We ran r2SCAN+U on γ-MnO2 (C2/m) and found that its E above hull is 0.0 meV atom⁻¹ and its theoretical density is 4.97 g/cm3. Experimentally, MnO2 (pyrolusite, P42/mnm) has a density of 5.234 g/cm³ (X-ray).
We ran r2SCAN+U on monoclinic copper platinum oxide Cu2PtO4 (C2/m, #12) and found that its E above hull is 103 meV atom⁻¹, its theoretical density is 8.28 g/cm3 and its energy of formation including the spin-orbit interaction is -0.687 eV atom⁻¹.
When tetragonal copper indium selenide Cu9In11Se20 (I-4, #82) is calculated with r2SCAN+rVV10, the E above hull is 46 meV atom⁻¹, the cohesive energy is 3.51 eV atom⁻¹ and the theoretical density is 5.67 g/cm3.
When orthorhombic copper germanium sulphide (Cu2GeS3) (Fdd2, #43) is calculated with r²SCAN, the E above hull is 12 meV atom⁻¹, the cohesive energy is 3.83 eV atom⁻¹ and the theoretical density is 4.48 g/cm3. In the lab, Cu2GeS3 (tetragonal) shows a density of 4.46 g/cm³ (experimental, not X-ray).
We ran r²SCAN on Ra2LaRuO6 (Fm-3m) and found that its E above hull is 0.0 meV atom⁻¹, its cohesive energy is 5.63 eV atom⁻¹, its theoretical density is 8.09 g/cm3 and its energy of formation including the spin-orbit interaction is -2.606 eV atom⁻¹.
We ran r2SCAN+U on monoclinic barium molybdenum fluoride BaMoF7 (P2_1/m, #11) and found that its E above hull is 0.0 meV atom⁻¹ and its theoretical density is 4.71 g/cm3.
We ran r2SCAN+rVV10 on C18H18N8NiO2 (P-1) and found that its E above hull is 233 meV atom⁻¹, its cohesive energy is 4.96 eV atom⁻¹ and its theoretical density is 1.60 g/cm3.
We ran r²SCAN on orthorhombic CuAsS2 (Pna2_1, #33) and found that its E above hull is 101 meV atom⁻¹, its cohesive energy is 3.34 eV atom⁻¹ and its theoretical density is 3.97 g/cm3.